| Compound | Symmetry | Theory | Calculated band gap [eV] |
|---|---|---|---|
| ScSbTe | I4/mmm | HSE06 | 0.0 |